First-principles data

| formula | space group | system | method | remark | result |
|---|---|---|---|---|---|
| ordered Hg0.5Mg0.5Se | Cm | 4 GPa | PBEsol | - | lowest zone-center optical phonon frequency (negative if imaginary) 12.08 1/cm |
| ZnRh2La3 | P4/mmm | - | r2SCAN | - | La 5d partial density of states at the Fermi level per eV per La atom 0.64; La 4f partial density of states at the Fermi level per eV per La atom 0.076; Rh 4d partial density of states at the Fermi level per eV per Rh atom 0.28; Zn 3d partial density of states at the Fermi level per eV per Zn atom 0.012 |
| Ni2GeO4 | Fd-3m | - | r²SCAN+U | - | magnetization M 0.00 μB per atom |
| BiBaBS4 | C2/m | La substituting for Ba (La_Ba) | r²SCAN with HSE06 band edges | further charges may be stable | zero-phonon line for electron capture in charge state +2 2.07 eV; Franck–Condon relaxation energy on electron trapping by the +2 charge state 0.48 eV; average phonon energy for electron capture in charge state +2 32 meV; Huang–Rhys factor S (lower bound, electron capture, q = +2) 14.7; classical energy barrier to non-radiative electron capture by the defect in charge state +2 1.33 eV; free-to-bound emission peak (radiative electron capture, initial q = +2) 1.60 eV |
| RbAsS2 | Cc | +1% isotropic strain within the (010) plane | M06-SX | - | calculated band-gap energy 3.07 eV |
| U2Na2O5F2 | I4/mmm | - | r²SCAN+U | - | calculated minimum direct energy gap 2.53 eV; calculated band gap with SOC 2.08 eV |
| Al4AuBa3 | Pmmn | - | r2SCAN | - | elastic shear modulus 9.4 GPa; modulus of elasticity in tension 25.6 GPa; Poisson coefficient 0.36; mass per unit volume 4.67 g/cc; bulk modulus −V(∂P/∂V) 30.5 GPa; universal elastic anisotropy index 23 |
| BiYTeO6 | P-31c | - | r2SCAN | - | Y 4d electron count per atom (filled states) 1.1; yttrium 4d band centre (filled states only, valence band top at zero) -3.28 eV; Bi 6s electron count per atom (filled states) 1.8; bismuth 6s band centre (filled states only, valence band top at zero) -8.45 eV; Bi 6p electron count per atom (filled states) 1.2; bismuth 6p band centre (filled states only, valence band top at zero) -4.22 eV |
| SnTh2K2Te6 | C2/m | - | r²SCAN+rVV10 | - | E_above_hull 19 meV per atom; cohesion energy 4.23 eV per atom; mass per unit volume 5.40 g/cc; energy of formation including the spin-orbit interaction -1.218 eV per atom |
| SnIn2S | I-42d | - | r²SCAN+SOC | The undoped crystal's own electrons and holes change the coefficient by 10 μV/K or more up to 10¹⁹ per cm³ at 300 K, up to 10²⁰ at 600 K and up to 10²⁰ at 900 K, and the second set's often at heavier doping and lower temperature too. Those values, of which some even have their sign reversed, hang on the gap, and on giving electrons and holes the same relaxation time. r2SCAN can close a real gap. HSE06 gives these bands a gap of 0.25 eV | undoped a-axis Seebeck coefficient at room temperature -58 uV/K; undoped a-axis Seebeck coefficient at 600 K -69 uV/K; undoped a-axis Seebeck coefficient at 900 K -71 uV/K; Sc (undoped, 300 K) -63 uV/K; Sc (undoped, 600 K) -60 uV/K; Sc (undoped, 900 K) -63 uV/K |
| BiPd2La2 | P4/mbm | - | r²SCAN+rVV10 | - | mean atomic volume 25.1 Å^3/atom |
| Ga4Cu2La3 | C2/m | - | r2SCAN | - | absorption cross section per particle volume (C_abs/V) for a small sphere immersed in water, 400 to 700 nm 18 μm²/μm³; absorption cross section per particle volume (C_abs/V) for a small sphere immersed in water, 700 to 1350 nm 6.0 μm²/μm³ |
| o-HfO2 | Pca21 | complex formed by La substituting for Hf and La substituting for Hf (La_Hf–La_Hf) | HSE06 | - | pairing energy (energy cost of separating the pair) for EF = Ev + Eg/2 -0.11 eV; pairing energy (energy cost of separating the pair) for n-type limit, EF = Ec -0.11 eV; pairing energy (energy cost of separating the pair) for neutral defects 0.43 eV |
| Al2Zn2Ca | I4/mmm | - | r2SCAN | - | ħω_max 37 meV |
| layered LiRhO2 | R-3m | Na substituting for Li, 1 in 13 | HSE06 | - | calculated largest Eg near the Fermi energy 3.339 eV; calculated ε(lowest unoccupied) − ε(highest occupied) 3.339 eV |
| CrPdO4 | Cmmm | - | PBEsol | - | lowest zone-center optical phonon frequency (negative if imaginary) 112.1 1/cm |
| SnMnGeO5 | C2/c | - | r²SCAN+U | - | mean atomic volume 12.3 Å^3/atom |
| Zn3CoSc | P-1 | - | r2SCAN | - | formation energy from the elements -0.19 eV per atom |
| CeLa2Rb3S6 | C2/m | - | r²SCAN+rVV10 | - | principal component of the electric field gradient at the lanthanum site 6.46 ×10²¹ V/m²; ηQ(La) 0.00; modulus of the lanthanum nuclear quadrupole coupling e²Qq/h 32.2 MHz; highest La NQR frequency 6.89 MHz |
| V2MgO2F8 | C2/m | +2% (001) biaxial strain, out-of-plane dimension fixed | rev-vdW-DF2 | - | calculated band-gap energy 3.21 eV |
| Al6TiSc | Fm-3m | - | PBEsol+DMFT | - | largest long-lived d-shell local moment in the paramagnetic state 0.134 μ_B; largest instantaneous d-shell magnetic moment 1.661 μ_B; quasiparticle mass renormalisation 1.076 |
| RuMg2YbH8 | P-3m1 | - | r2SCAN | - | E_above_hull 25 meV per atom; cohesion energy 3.00 eV per atom; mass per unit volume 4.91 g/cc; energy of formation including the spin-orbit interaction -0.452 eV per atom |
| CoSc3Si2 | Pnma | - | r2SCAN | - | magnetisation μ0M 0.019 T; spin polarization at the Fermi level -16 % |
| ordered Zr0.75Ti0.25N | Pm-3m | - | r2SCAN | the magnetic order is undecided | magnetization M 0.00 μB per atom |
| Au2Sc7S2 | Imm2 | - | r2SCAN | - | number of electrons per f.u. not assigned to any atom 0.14 |
| C2H2N8O3Pb | C2/c | - | r²SCAN+rVV10 | - | elastic stiffness constant C46 1.7 GPa |
| ZrPbK2S4 | P2/m | - | r²SCAN+rVV10 | - | formation energy from the elements -1.47 eV per atom |
| Sn2Al2BeN4 | R-3m | - | r²SCAN+rVV10 | - | magnetization M 0.00 μB per atom |
| NbLi7O6 | R3 | Li-site vacancy (V_Li), 9b site (0.02, 0.73, 0.56) | r²SCAN with HSE06 band edges | further charges may be stable; The perfect crystal gains by a distortion that a defect or a carrier set off in another calculation, so it is probably unstable at 0 K, and these numbers are for the undistorted form | zero-phonon line for electron capture in charge state 0 3.97 eV; Franck–Condon relaxation energy on electron trapping by the 0 charge state 1.35 eV; average phonon energy for electron capture in charge state 0 65 meV; Huang–Rhys factor S (lower bound, electron capture, q = 0) 20.9; classical energy barrier to non-radiative electron capture by the defect in charge state 0 1.27 eV; free-to-bound emission peak (radiative electron capture, initial q = 0) 2.62 eV |
| W2LaRbO8 | C2/m | O-site vacancy (V_O), on the 4i (0.49, 0, 0.65) site | r²SCAN with HSE06 band edges | - | number of unpaired electrons in the +2 charge state 0.00; number of unpaired electrons in the +1 charge state 1; number of unpaired electrons in the 0 charge state 0.00; number of unpaired electrons in the -1 charge state 1; number of unpaired electrons in the -2 charge state 0.00 |
| VTiInCl6 | C2/c | - | r²SCAN+U+rVV10 | - | electron effective mass for density of states calculations 10 m₀; conduction-band effective DOS at room temperature 8e+20 cm⁻³; splitting between the lowest CB and the next like-spin CB 0.00 eV; effective mass of a hole (m*h) 10 m₀; density of states effective mass of holes 7.6 m₀; effective density of states for holes at room temperature 5.3e+20 cm⁻³ |
| Al4RhLaSi2 | R-3m | - | r2SCAN | - | magnetization M 0.00 μB per atom |